{"formula": "V₃SiC", "sg": "Cmcm, #63", "xc": "r²SCAN", "total spin moment per formula unit [μB]": 0.00}
{"formula": "TlHgSi₅As₃", "sg": "R3m, #160", "xc": "r2SCAN+rVV10", "total spin moment per formula unit [μB]": 0.00}
{"formula": "scheelite europium(III) vanadate", "xc": "PBEsol+U+SOC", "total spin moment per formula unit [μB]": 5.95}
{"formula": "AlMnCa₂AsO₃", "sg": "P4/nmm, #129", "xc": "r²SCAN", "total spin moment per formula unit [μB]": 0.00}